Hf2AuGa2 [P4/mbm] by r2SCAN => cohesive energy 4.95 eV/atom, states at Fermi level 0.25 per eV per atom, unenhanced Sommerfeld coefficient 2.90 mJ/(mol K²), density 12.88 g/cm³, formation energy with spin-orbit coupling -0.597 eV/atom
Zn3Pt4Nb [#123] by r2SCAN => energy above hull 10 meV/atom, cohesive energy 4.85 eV/atom, states at Fermi level 0.29 per eV per atom, unenhanced Sommerfeld coefficient 5.52 mJ/(mol K²), density 15.13 g/cm³, formation energy with spin-orbit coupling -0.633 eV/atom
ScTiRu2 [P4/mmm] by r2SCAN => energy above hull 0.0 meV/atom, cohesive energy 6.05 eV/atom, states at Fermi level 0.43 per eV per atom, unenhanced Sommerfeld coefficient 4.08 mJ/(mol K²), density 8.00 g/cm³
NiCo5Se8 [F-43m] by r2SCAN => energy above hull 8 meV/atom, cohesive energy 3.81 eV/atom, states at Fermi level 0.31 per eV per atom, unenhanced Sommerfeld coefficient 10.4 mJ/(mol K²), density 6.74 g/cm³